Simulation summary

Ca3CdO4 in Pmmn
functional: the Bethe-Salpeter equation for an X-ray absorption spectrum (on r2SCAN's bands)
remark: at one of O's 3 sites
BSE-calculated cross-section σ at the first peak of the oxygen K-edge NEXAFS spectrum: 1.41 Mb

SnRbBrF2 in P2_1/m
functional: r2SCAN+rVV10
formation energy per atom: -2.23 eV atom⁻¹

Cu2AgPS4 in Pmn2_1
functional: HSE06 hybrid DFT
median photon energy of the optical transitions: 6.718 eV

Ni6Nb2Ta5 in R-3m
functional: r2SCAN meta-GGA
unscreened Drude plasma energy: 2.71 eV
minimum unscreened ħω_p over polarizations: 2.59 eV
energy of the lowest plasmon mode: 20.75 eV
plasmonic quality factor −ε1/ε2 at 633 nm: 0.16
absorptance averaged over the solar spectrum in the opaque limit: 36 %
VLT (10 nm film): 20 %

MnAuO2 in R-3m
functional: DFT (PBEsol)
mean density of states in a window of roughly ±0.2 eV centred on EF: 0.522 states/eV per atom
Fermi-surface average of vF: 2.213 10⁵ m/s
spin polarization ratio near the Fermi energy: 73.32 %
largest on-site spin moment: 3.678 μ_B

CuCaAs in P6_3/mmc, V_Ca, growth conditions most conducive to defect formation
functional: r2SCAN with HSE06 band edges
midgap formation energy: -0.19 eV

GaMg5Y6 in Cmmm
functional: r2SCAN meta-GGA
ρλ product along the least favorable axis: 21.1 ×10⁻¹⁶ Ω m²

AlB2-type BaGa2 in P6/mmm
functional: r2SCAN meta-GGA
dω_max/dP: 5.1 cm-1/GPa
Grüneisen parameter of the highest-frequency mode: 1.08
γ_min for phonon modes with ω ≥ 50 cm-1: 0.9
bulk modulus: 41 GPa

C11H13N5NiOS4 in P2_1
functional: r2SCAN+rVV10
electron effective mass along b: 2.8 m0
effective electron mass at 2° to the a direction: 5.5 m0
effective mass of electrons at an angle of 2° to the normal of the ab plane: 17 m0

Al2La4O9 in P2_1/c, Mg_Al, at (0.15, 0.19, 0.62) on a 4e lattice site
functional: HSE06 hybrid DFT
remark: further charges may be stable
(+/0) thermodynamic transition level above the valence band edge: 0.58 eV
donor ionization energy (+/0): 5.13 eV
acceptor ionization energy (0/−): 0.71 eV
(0/−) thermodynamic transition level below the conduction band edge: 5.01 eV

VSrF5 in C2/c
functional: r2SCAN+U
elastic constant C11: 154 GPa
elastic constant C12: 23.9 GPa
elastic constant C13: 53.6 GPa
elastic constant C22: 122 GPa
elastic constant C23: 52.1 GPa
elastic constant C33: 102 GPa

YAg3Zn in P21/m
functional: r2SCAN meta-GGA
ε1 at 633 nm: -18
imaginary dielectric function ε2(633 nm): 17